According to r2SCAN+U, triclinic Mn8PoO16 (P-1) has a volume magnetization μ_0M of 1.09 T and a spin polarization at the Fermi level of 100 %.
According to HSE06 + SOC, the In0.375Al0.625P0.9375Sb0.0625/ZnS0.25Te0.75 interface on In0.3125Ga0.6875As(110) has a valence band offset (In0.375Al0.625P0.9375Sb0.0625 relative to ZnS0.25Te0.75) of -0.269 eV, a calculated E_g(In0.375Al0.625P0.9375Sb0.0625) of 1.83 eV and a calculated E_g(ZnS0.25Te0.75) of 1.75 eV.
At the r2SCAN with HSE06 band edges level, a beryllium vacancy in tetragonal SrBe2N2 (I4/mcm) shows a trap level E_t − E_v (3+/4+) of 0.09 eV, a trap depth E_c − E_t (3+/4+) of 2.98 eV, a trap level E_t − E_v (1−/0) of 1.44 eV, a trap depth E_c − E_t (1−/0) of 1.62 eV, a trap level E_t − E_v (2−/1−) of 1.81 eV and a trap depth E_c − E_t (2−/1−) of 1.25 eV.
At the r²SCAN level, orthorhombic SrCa2S3 (Immm) (at a temperature of 600 K) shows a cutoff frequency for 50% of the phonon heat transport in 100 nm grains of 95 cm⁻¹ and a cutoff frequency for 90% of the phonon heat transport in 100 nm grains of 179 cm⁻¹.
At the r²SCAN level, CuMgP4O12 (C2/c) (at 300 K) shows a lattice thermal conductivity κ_L in the a direction of 2.1 W/m·K.
According to r²SCAN, Ba3Sr2Pt (Immm) has a rigidity modulus of 7.7 GPa, a Young's modulus of 19.4 GPa, a transverse contraction ratio of 0.26, a density ρ of 4.07 g/cm^3, an inverse volume compressibility of 13.2 GPa and a Ranganathan–Ostoja-Starzewski anisotropy index of 1.1.
According to SOGGA, rhombohedral RbIrS2 (R-3m) has a lowest zone-center optical phonon frequency (negative if imaginary) of 80.63 cm⁻¹, a ⟨ε_∞⟩ of 9.332 and a long-wavelength index of refraction (isotropic average) of 3.055.
According to r²SCAN, hexagonal Ba3MgTiWO9 (P63mc) has a Fröhlich coupling constant α for electrons of 3.55, a polaron binding energy for electrons of 217 meV, a polaron mass for electrons of 3.0 mₑ and an average LO phonon energy of 58 meV.
At the r²SCAN level, trigonal Rb2Al2Sb2O7 (P-3m1) shows a highest infrared-active longitudinal optical mode frequency of 1028 cm⁻¹.
According to r2SCAN+rVV10, monoclinic Ta3WSe8 (Cm) (remark: metallic, and in good metals electrons carry most of the heat) has a bulk-to-shear modulus ratio of 1.56, a speed of longitudinal sound waves of 3.25 km s⁻¹, a shear sound velocity of 1.91 km s⁻¹, an average elastic wave velocity v_m of 2.12 km s⁻¹, a Debye temperature θ_D of 226 K and a minimal lattice thermal conductivity (k_min) of 0.50 W/m·K.
According to HSE, orthorhombic V4Pd (Fmmm) (8 GPa) has a calculated electronic band gap of 0.00 eV.
According to r²SCAN, tetragonal CoRh4Zn2Ge (P4/mmm) has a calculated electronic band gap of 0.00 eV.
According to r²SCAN, orthorhombic Hf5Ru6In (Immm) has a real dielectric function ε_1(633 nm) of 11 and an imaginary part of the dielectric constant at a wavelength of 633 nm of 20.
According to r2SCAN + SOC, mobile electrons in monoclinic BaPt4As6 (C2/c) (remark: The undoped crystal's own electrons and holes change the coefficient by 10 μV/K or more up to 10¹⁸ per cm³ at 600 K and up to 10¹⁹ at 900 K, and the second set's often at heavier doping and lower temperature too. Those values hang on the gap, and on giving electrons and holes the same relaxation time. r2SCAN usually makes a gap too narrow. HSE06 gives these bands a gap of 0.64 eV) has a maximum power factor divided by relaxation time at 300 K of 5.5 ×10¹⁰ W/(m K² s), a maximum power factor divided by relaxation time at 600 K of 16 ×10¹⁰ W/(m K² s) and a maximum power factor divided by relaxation time at 900 K of 28 ×10¹⁰ W/(m K² s).
According to r2SCAN + SOC, holes in Ag2Ga2Te3S (C2) (remark: The undoped crystal's own electrons and holes change the coefficient by 10 μV/K or more up to 10¹⁸ per cm³ at 900 K, and the second set's often at heavier doping and lower temperature too. Those values hang on the gap, and on giving electrons and holes the same relaxation time. r2SCAN usually makes a gap too narrow. HSE06 gives these bands a gap of 1.32 eV) has a thermoelectric power at 900 K and a carrier density of 1e+18 cm⁻³ of 575 μV K⁻¹, a thermoelectric power at 900 K and a carrier density of 1e+19 cm⁻³ of 449 μV K⁻¹, a thermoelectric power at 900 K and a carrier density of 1e+20 cm⁻³ of 266 μV K⁻¹ and a thermoelectric power at 900 K and a carrier density of 1e+21 cm⁻³ of 121 μV K⁻¹.
At the r2SCAN+rVV10 and r2SCAN level, orthorhombic Sr2ZnBiSb (Cmc21) shows an average LO phonon energy of 18 meV.
At the r²SCAN level, orthorhombic ScAg2Au (Pmmn) shows an average volume of scandium atoms by Bader partitioning of 10.8 Å³, an average volume of silver atoms by Bader partitioning of 19.0 Å³ and an average volume of gold atoms by Bader partitioning of 23.2 Å³.
At the r2SCAN+rVV10 level, C18H24CuN2O12 (P-1) shows an onset of opposite-spin states below the top of the valence band of 0.06 eV and a fully spin-polarised energy range at the bottom of the conduction band of 0.01 eV.
According to r2SCAN + SOC, electrons in Ru2TiSi (Fm-3m) (remark: The undoped crystal's own electrons and holes change the coefficient by 10 μV/K or more up to 10¹⁹ per cm³ at 300 K, up to 10²⁰ at 600 K and up to 10²⁰ at 900 K, and the second set's often at heavier doping and lower temperature too. Those values, of which some even have their sign reversed, hang on the gap, and on giving electrons and holes the same relaxation time. HSE06 gives these bands a gap of 0.71 eV) has a maximum power factor divided by relaxation time at 300 K of 8.2 ×10¹⁰ W/(m K² s), a maximum power factor divided by relaxation time at 600 K of 21 ×10¹⁰ W/(m K² s) and a maximum power factor divided by relaxation time at 900 K of 44 ×10¹⁰ W/(m K² s).
At the LDA level, orthorhombic BaSr2Pd2 (100) (Cmc21) (t_film = 4.5 Å) shows a work function Φ of 1.12 eV.
According to r2SCAN+rVV10, rhombohedral ordered Mg0.5Hg0.25Cd0.25Te (11-20) (R3m) has a surface ionization energy of 5.56 eV.
At the r²SCAN level, orthorhombic Sr3Ga3Al8 (Immm) shows a λ_dip (reflectance) of 660 nm and a reflectivity at the bottom of the spectral dip of 60 %.
According to r2SCAN+rVV10 with HSE06 band edges, 1L-PbI2 on a graphite electrode (remark: this method failed a lab check: a barrier's change between two contacts, against spectra) has a Schottky barrier Φ_p of 2.37 eV.
According to r²SCAN, orthorhombic LaZn4 (Cmcm) has an electron–phonon coupling constant λ of 0.55, a share of the total EPC constant due to the three lowest-frequency phonon branches of 30 %, a superconducting transition temperature of 1.1 K, an anisotropic superconducting transition temperature of 1.2 K, a Tc (McMillan) of 1.3 K and an Allen-Dynes superconducting critical temperature of 1.3 K.
At the r2SCAN+U shifted to the HSE06 gap level, monoclinic CoMnO4 (C2/c) shows a calculated absorption onset relative to the band gap of 0.15 eV, a direct optical absorption onset E_onset at 10 μm⁻¹ of 3.11 eV, an α at 589 nm (direct transitions only) of 0.00 per μm and a maximum theoretical PV efficiency for a 0.5-micrometer-thick absorber (direct absorption only) of 8.3 %.
According to r²SCAN, the (10-11) surface of Lu2CoAl3 (P63/mmc) (ending in half a plane of Co over Al) has a work function Φ of 3.57 eV.
According to r2SCAN+SOC, tetragonal WMo2Al (P42/mmc) has a density of electronic states g(E) within roughly 0.2 eV on either side of the Fermi level of 0.426 states/eV per atom.
According to r2SCAN + SOC, hexagonal MnIrGe (P-62m) has an orbital moment μ_L of Mn for spins parallel to the a axis of 0.037 Bohr magnetons.
At the PBEsol+DMFT level, trigonal MnBi2O6 (P-31m) (remark: not the ground state) shows a max. long-lived d moment (PM state) of 3.105 Bohr magnetons and a highest instantaneous on-site magnetic moment of the d electrons of 3.331 Bohr magnetons.
At the r²SCAN level, YCu2ZnGa (Imm2) shows a rigidity modulus of 16.5 GPa, a Young's modulus of 46.9 GPa, a transverse contraction ratio of 0.42, a density ρ of 6.94 g/cm^3, an inverse volume compressibility of 95.0 GPa and a Ranganathan–Ostoja-Starzewski anisotropy index of 26.
According to HSE, monoclinic RbCoScCl6 (C2) has a calculated direct gap E_g^dir of 4.61 eV.
According to GGA-PBEsol, rhombohedral sodium tantalate (R3c) (remark: doubtful) has a CBM effective mass of 0.51 mₑ.